Simulation summary

| crystal | symmetry | functional | conventional cell volume [Å³] | number of formula units Z |
|---|---|---|---|---|
| ZnMg3O4 | P-43m | rigid-ion Morse (force field) | 96.02 | 1 |